DFT results

Within r²SCAN, FeCo3 (P-3m1) (remark: doubtful) is found to have a unit-cell volume of 88.06 Å³, a number of atoms in the cell of 8 and a volume per atom of 11.01 Å³.

Within r²SCAN, NaInP2S7 (C2, monoclinic) is found to have a unit-cell volume of 566.9 Å³, a number of formula units Z of 2 and a volume per atom of 25.77 Å³.

Ba8Ca (I4/mmm, tetragonal) was studied in PET-MAD-S 1.6 (machine-learned potential), where its unit-cell volume equals 1124 Å³, its number of atoms in the cell equals 18 and its volume per atom equals 62.42 Å³.

rhombohedral titanium trifluoride (R-3c, rhombohedral) was studied in LDA, where its unit-cell volume (hexagonal axes) equals 341.3 Å³ and its number of formula units Z equals 6.

Cr3GeP (P-42_1m, tetragonal) was studied in GGA-PBEsol, where its unit-cell volume (10 atoms) equals 135.3 Å³.

kamiokite (Fe2Mo3O8) was studied in optB88-vdW, where its unit-cell volume equals 288.6 Å³ and its number of formula units Z equals 2.

Zr3ScV4Ge4 (I4mm, tetragonal) was studied in r²SCAN, where its unit-cell volume equals 404.7 Å³ and its number of formula units Z equals 2.

Within r²SCAN, BaF4 (P21/m) is found to have a unit-cell volume (Z = 2) of 140.5 Å³.

NaO3At (R3c, rhombohedral) was studied in HSE06, where its unit-cell volume (hexagonal axes) equals 457.5 Å³ and its number of formula units Z equals 6.

Within r²SCAN, CuCdAlS3 (Cm, monoclinic) is found to have a unit-cell volume of 245.5 Å³ and a number of formula units Z of 2.

MgCo6As3P (P-6m2, hexagonal) was studied in r²SCAN, where its unit-cell volume (Z = 1) equals 135.6 Å³ and its volume per atom equals 12.33 Å³.

(SCl3)(ICl4) (P2_1/c, monoclinic) was studied in rev-vdW-DF2, where its unit-cell volume (36 atoms) equals 994.7 Å³.

3R-MoS2 (R3m) was studied in r2SCAN+D3(BJ), where its unit-cell volume (hexagonal axes, Z = 3) equals 160.3 Å³.

marcasite-type iron diselenide (Pnnm, orthorhombic) was studied in MACE-MPA-0 (machine-learned potential), where its unit-cell volume (6 atoms) equals 97.96 Å³ and its volume per atom equals 16.33 Å³.

PtPd (I4_1/amd, tetragonal) was studied in MACE-MPA-0 (machine-learned potential), where its unit-cell volume equals 123.7 Å³, its number of formula units Z equals 4 and its volume per atom equals 15.46 Å³.

In2PAs (Cm, monoclinic) was studied in PET-OMAD-S (machine-learned potential), where its unit-cell volume equals 428.3 Å³, its number of formula units Z equals 4 and its volume per atom equals 26.77 Å³.

MnPd2PtO6 (Cmmm, orthorhombic) was studied in GGA-PBEsol, where its unit-cell volume (20 atoms) equals 220.8 Å³.

Within r²SCAN, BaZrSnO5 (C2/m, monoclinic) is found to have a unit-cell volume (Z = 8) of 891.5 Å³ and a volume per atom of 13.93 Å³.

WMoSi4 (Cmmm, orthorhombic) was studied in SevenNet-0 (machine-learned potential), where its unit-cell volume equals 164.0 Å³ and its number of atoms in the cell equals 12.

Within r²SCAN, spinel zinc ferrite is found to have a unit-cell volume of 598.6 Å³ and a number of atoms in the cell of 56.

Within PET-MAD-S 1.6 (machine-learned potential), HfZrN2 (P-6m2, hexagonal) is found to have a unit-cell volume of 47.08 Å³ and a number of atoms in the cell of 4.

Within PET-OMat-S (machine-learned potential), Y3Sc2AlN6 (C2/m, monoclinic) is found to have a unit-cell volume (24 atoms) of 304.1 Å³.

Within HSE06, RuFeP2 (Pmc2_1, orthorhombic) (remark: doubtful) is found to have a unit-cell volume of 96.86 Å³ and a number of atoms in the cell of 8.

Within r²SCAN, 2H-molybdenum ditelluride (P6_3/mmc, hexagonal) is found to have a unit-cell volume of 162.1 Å³ and a number of formula units Z of 2.

Within HSE06, ZnPt3O7 (R-3, rhombohedral) is found to have a unit-cell volume (hexagonal axes) of 800.6 Å³ and a number of formula units Z of 6.

TaRu2Ti (Fm-3m, cubic) was studied in GGA-PBEsol, where its unit-cell volume (16 atoms) equals 237.2 Å³.

KScNb2O6 (I-42m, tetragonal) was studied in GGA-PBEsol, where its unit-cell volume (20 atoms) equals 239.3 Å³.

SrIrFeB2 (I-4m2) was studied in r2SCAN+rVV10, where its unit-cell volume (Z = 2) equals 152.5 Å³.

K2MoCl4Br2 (I4/mmm, tetragonal) was studied in HISS, where its unit-cell volume equals 529.0 Å³ and its number of formula units Z equals 2.

Cs2AgHgF6 (P4_2/mnm, tetragonal) was studied in r²SCAN, where its unit-cell volume (20 atoms) equals 378.4 Å³.

La2AlSi (Pmc21) was studied in vdW-DF3-opt2, where its unit-cell volume (Z = 2) equals 215.2 Å³.

Rb2NaIrCl6 (I4/m) was studied in r²SCAN, where its unit-cell volume (20 atoms) equals 522.0 Å³.